DFT results

With r²SCAN+rVV10, we obtain for FrAuSiS3 (space group C2/m) a DOS effective mass m$_d$* of the conduction band of 1.0 m_e, a CB effective density of states at 300 K of 2.5e+19 per cm³, a ΔE to next CB of 0.51 eV, a hole effective mass of 1.2 m_e, a valence band DOS mass of 1.1 m_e and a N$_v$ at 300 K of 3.1e+19 per cm³.

Calculations on Li2IrCuH6 (space group P-3m1) with r2SCAN meta-GGA yield a DOS effective mass m$_d$* of the conduction band of 1.2 m_e, a CB effective density of states at 300 K of 3.1e+19 per cm³, a ΔE to next CB of 2.02 eV, a hole effective mass of 1.1 m_e, a valence band DOS mass of 1.8 m_e and a N$_v$ at 300 K of 6.2e+19 per cm³.

With r²SCAN+rVV10, we obtain for BaIrSb$_2$ (space group R-3m, no. 166) an ε$_1$ at 633 nm of 8.4 and an ε$_2$ at 633 nm of 8.8.

With r2SCAN meta-GGA, we obtain for NbNiTi (space group Ima2, no. 46) a free-carrier plasma frequency of 3.14 eV, a root-mean-square Fermi velocity of 2.39 ×10⁵ m/s, a figure of merit ρ$_{0λ}$ of 13.1 ×10⁻¹⁶ Ω m², an ω$_p$,min of 3.05 eV, a maximum plasma frequency of 3.26 eV and a resistivity–mean free path product along the best axis of 12.8 ×10⁻¹⁶ Ω m².

With r2SCAN meta-GGA, we obtain for F$_5$KNaNbO (space group P4/nmm, no. 129) a B/G of 2.63, a compressional wave velocity of 4.21 km/s, a transverse sound velocity of 2.11 km/s, an average sound velocity of 2.37 km/s, a T$_{Debye}$ of 277 K and a theoretical minimum κ$_L$ of 0.72 W m-1 K-1.

With DFT (PBEsol), we obtain for HfZrCSb (space group P-6m2) an E$_{form}$ of -0.9 eV/atom.

Calculations on NaMn2MoF8 (space group Cmmm) with r²SCAN+U yield a hole eff. mass (c direction) of 1.4 m_e and an a-axis hole effective mass of 33 m_e.

Calculations on BiSbS3 (space group Pnma) with HSE06 + spin-orbit coupling yield a thermopower S (undoped, a direction, 900 K) of -451 μV/K and a Seebeck tensor component S$_{bb}$ at 900 K without doping of -541 μV/K.